Calculations on La$_2$GeMoO$_8$ in I$\bar{4}$ with r2SCAN shifted to the HSE06 gap yield an ordinary refractive index at 589 nm of 2.13 and an index of refraction along c at a wavelength of 589 nm of 2.06.